Calculated properties

We ran DFT-LDA on LaAlTe₂ (Pm) (-3.6% uniaxial strain along [001], other dimensions held) and found that its lowest q = 0 optical phonon frequency ν_opt (minus sign if imaginary) is 79.37 cm^-1.

We ran r²SCAN+D4 on Rb3TeO3F3 (R3) (on the lattice of Cs3TeO3F3) and found that its lowest q = 0 optical phonon frequency ν_opt (minus sign if imaginary) is 54.19 cm^-1, its mean electronic dielectric constant ε∞ is 2.264, its long-wavelength index of refraction (isotropic average) is 1.505 and its birefringence n∥ − n⊥ relative to the optic axis is -0.015.

When Ru₃ZnSi₂ (P4/mmm) is calculated with PET-MAD-S 1.6 (machine-learned potential), the lowest q = 0 optical phonon frequency ν_opt (minus sign if imaginary) is 69.03 cm^-1.

We ran rVV10 on IrSF (P3m1) (at 4 GPa) and found that its lowest q = 0 optical phonon frequency ν_opt (minus sign if imaginary) is 243.0 cm^-1.

When B2 CoGa (Pm3̄m) (+6.75% shear strain between [001] and [110]) is calculated with r2SCAN meta-GGA, the lowest q = 0 optical phonon frequency ν_opt (minus sign if imaginary) is 204.4 cm^-1.

We ran rev-vdW-DF2 on bismuth(III) sulfide (R3̄c) and found that its lowest q = 0 optical phonon frequency ν_opt (minus sign if imaginary) is 41.77 cm^-1.

We ran r2SCAN meta-GGA on Pd₄AuSn (C2/m) (+1.5% uniaxial strain along [001]) and found that its lowest q = 0 optical phonon frequency ν_opt (minus sign if imaginary) is 93.34 cm^-1.

When BiSbSe₃ (P2₁/m) is calculated with r2SCAN meta-GGA, the lowest q = 0 optical phonon frequency ν_opt (minus sign if imaginary) is 24.41 cm^-1.